Computed values

We ran PBEsol on NaAlGe (P4/nmm) and found that its conventional cell volume (Z = 2) is 127.0 Å³.

When Zr4Pt13Au3 (Pmm2, orthorhombic) is calculated with r2SCAN, the unit cell volume (20 atoms) is 328.2 Å³.

When NbMoSe4 (P-6m2, hexagonal) is calculated with rVV10, the volume of the unit cell is 131.5 Å³, the number of formula units Z is 1 and the volume per atom is 21.91 Å³.

When LiBrF4 (P4_2/m, tetragonal) is calculated with r2SCAN, the unit cell volume (12 atoms) is 182.2 Å³.

When Ti3InN (Pm-3m, cubic) is calculated with r2SCAN, the unit cell volume is 73.44 Å³, the number of atoms in the cell is 5 and the volume per atom is 14.69 Å³.

We ran r²SCANh on antifluorite Na2O and found that its cell volume V is 164.6 Å³, its number of formula units Z is 4 and its volume per atom is 13.72 Å³.

We ran SG4 on ordered In0.25Al0.75P (P3m1, trigonal) and found that its unit cell volume (8 atoms) is 171.5 Å³ and its volume per atom is 21.43 Å³.

We ran WC on Nb2GeSe (Imm2, orthorhombic) and found that its unit cell volume (8 atoms) is 141.3 Å³.

When Ba3OS2 (P-3m1, trigonal) is calculated with LDA, the conventional cell volume is 160.5 Å³ and the number of formula units Z is 1.

We ran HSE06 on Ru2GeAl (P4/mmm, tetragonal) and found that its volume of the conventional unit cell is 52.70 Å³ and its number of formula units Z is 1.

We ran MACE-MPA-0 (machine-learned potential) on Ca3PdAl3Ge2 (P-62m, hexagonal) and found that its volume of the unit cell is 187.1 Å³ and its number of atoms in the cell is 9.

When Pb7C2 (P2_1/m, monoclinic) is calculated with r2SCAN, the volume of the unit cell is 1901 Å³, the number of formula units Z is 8 and the volume per atom is 26.40 Å³.

We ran r²SCAN+D3(BJ) on K3NaCu2As2 (Pm) and found that its volume of the conventional unit cell is 201.8 Å³ and its number of formula units Z is 1.

We ran PBEsol on RbTe (Pbam, orthorhombic) and found that its cell volume V is 303.6 Å³, its number of atoms in the cell is 8 and its volume per atom is 37.95 Å³.

We ran r2SCAN on KSr3Ir2Ta2O12 (P4_2/n, tetragonal) and found that its cell volume (Z = 2) is 502.4 Å³ and its volume per atom is 12.56 Å³.

When Ca4N2ClI (R-3m, rhombohedral) is calculated with PET-OMat-S (machine-learned potential), the unit cell volume (hexagonal axes) is 510.0 Å³ and the number of formula units Z is 3.